Simulation summary

Within DFT-r2SCAN, CaRuP (P4/nmm, tetragonal) is found to have a distance to the convex hull of 65 meV per atom, an atomisation energy per atom of 4.84 eV/atom, a total density of states (TDOS) at EF of 0.68 per eV per atom, an unenhanced Sommerfeld coefficient γ of 4.83 mJ/(mol K²) and a D_calc of 5.16 g/cm3.

When Cu2Se (cubic, Fm-3m) is measured, the density is 6.71 g/cm³. When Cu2Se (phase not stated) is measured, the cohesive energy is 3.34 eV per atom (heats of formation). Within DFT-r2SCAN, Cu2Se (dicopper selenide) (P42_12, tetragonal) is found to have a distance to the convex hull of 39 meV per atom, an atomisation energy per atom of 3.56 eV/atom, a total density of states (TDOS) at EF of 0.015 per eV per atom, an unenhanced Sommerfeld coefficient γ of 0.09 mJ/(mol K²) and a D_calc of 6.00 g/cm3.